{"formula": "Ni6PdPt2(100) surface", "sg": "P42/mnm, No. 136", "case": "15.3 Å film", "xc": "optPBE-vdW", "remark": "doubtful: it includes the strain energy of another functional's geometry", "surface energy [J/m2]": 2.22}
{"formula": "TlSe-type thallium indium sulfide(110) surface", "xc": "r2SCAN+rVV10", "remark": "may be polar", "surface energy [J/m2]": 0.81}